Q: What does r2SCAN meta-GGA give for Mg2Pt4B [Cmmm] (-1% biaxial strain in the (001) plane)?
A: The longest distance from Pt to its first shell of neighbours is 2.120 Å and the strain normal to the (001) plane is 0.705 %.